[r2SCAN meta-GGA] Tb2CF2 [P-3m1, no. 164]: formation energy per atom = -2.71 eV atom⁻¹